DFT (r2SCAN) run on amorphous Ni55Mo45 (remark: a learned potential made the glass) finished: ρ_KG(300 K) = 119 μΩ-cm